Simulation summary

According to r²SCAN, RbK2(TeO3)F [Cm, #8] has a magnetic moment per atom of 0.00 μB per atom.

According to GGA-PBEsol, tetragonal diplatinum silicide has a B_0 of 231 GPa.